First-principles data

When ordered MgS$_{0.8}$Te$_{0.2}$ (I$\bar{4}$m2, tetragonal) is calculated with HISS, the calculated bandgap is 2.9 eV.
When Rb$_2$YCu$_3$F$_{12}$ (C2, monoclinic) is calculated with r2SCAN, the calculated bandgap is 0.4 eV.
When TaIr (I4$_1$/amd, tetragonal) is calculated with HSE06, the calculated bandgap is 0.0 eV.
We ran r2SCAN on SrPd$_5$Ga$_2$ (Immm, orthorhombic) (-1.2% biaxial strain in the (100) plane) and found that its calculated bandgap is 0.0 eV.
When Nb$_5$Ga$_3$ (I4/mcm, tetragonal) is calculated with r2SCAN, the calculated bandgap is 0.0 eV. In experiments on Nb5Ga3 (I4/mcm), the band gap is 0 eV (tetragonal, a metal, no gap).
When BiCu$_3$Ni$_4$O$_{12}$ (Im$\bar{3}$, cubic) is calculated with HSE06, the calculated bandgap is 0.0 eV.
When C$_3$H$_3$BrN$_2$O$_3$ (P2$_1$/m, monoclinic) (-0.5% biaxial strain in the (100) plane) is calculated with r2SCAN+rVV10, the calculated bandgap is 3.4 eV.
When KCa$_2$PuO$_6$ (R3, rhombohedral) is calculated with r2SCAN+U, the calculated bandgap is 2.4 eV.
We ran HSE06 on RbKSc$_2$S$_4$ (P$\bar{6}$m2, hexagonal) and found that its calculated bandgap is 2.8 eV.
When MgPbSnTe$_3$ (P3m1, trigonal) (-1.5% uniaxial strain along [0001]) is calculated with r2SCAN, the calculated bandgap is 0.4 eV.
When monoclinic CePO$_4$ is calculated with HSE06, the calculated bandgap is 4.6 eV.
When body-centered tetragonal NbO$_2$ (I4$_1$/a, tetragonal) (at 3 GPa) is calculated with r2SCAN, the calculated bandgap is 0.7 eV. Measurements on NbO2 (I41/a) at ambient pressure find a band gap of 0.88 eV.